Na3Ac2NpTe6 in C2/m, 237Np Mössbauer spectrum by r2SCAN+rVV10 → Np isomer shift δ (vs. NpAl2) 26 mm/s
hexagonal YPdZn in P-62m by r2SCAN → optical absorption per unit volume of a small spherical particle in water between 400 and 700 nm 23 μm²/μm³, optical absorption per unit volume of a small spherical particle in water between 700 and 1350 nm 5.5 μm²/μm³
zinc-blende BP in F-43m by r2SCAN → B rms vibrational amplitude per axis at 0 K 5.1 pm, B rms vibrational amplitude per axis at 300 K 6.0 pm, P rms vibrational amplitude per axis at 0 K 3.9 pm, P rms vibrational amplitude per axis at 300 K 5.2 pm
B1 lanthanum monotelluride by BLYP → unit-cell edge length a 6.625 Å; vs observed: a = 6.42 Å (NaCl structure, X-ray powder diffraction)